Computed values

r2SCAN+rVV10 gives a PbZrO$_{3}$(011)/GeSe(100) junction a work of separation of 0.512 J/m², a shortest distance across of 1.89 Å and an interface dipole of -0.690 eV.

r2SCAN+rVV10 predicts that Tl3HBr4 (space group Pmn21) has a mean Bader basin volume (Tl) of 31.7 Å³, a mean Bader basin volume (H) of 3.8 Å³ and a mean Bader basin volume (Br) of 36.3 Å³.

r2SCAN+rVV10 gives an Y$_{2}$MoO$_{6}$(010)/Cu$_{3}$VS$_{4}$(110) junction a work of separation of 0.901 J/m², a shortest distance across of 1.89 Å and an interface dipole of 0.172 eV.

r2SCAN predicts that Ba3Pd3Zn2 (space group Cmcm) has an electrons per atom (filled shells, Ba 5p) of 6.0, a band centre from the Fermi level (filled shells, Ba 5p) of -13.98 eV, an electrons per atom (filled shells, Pd 4d) of 9.7, a band centre from the Fermi level (filled shells, Pd 4d) of -2.75 eV, an electrons per atom (filled shells, Zn 3d) of 10 and a band centre from the Fermi level (filled shells, Zn 3d) of -7.31 eV.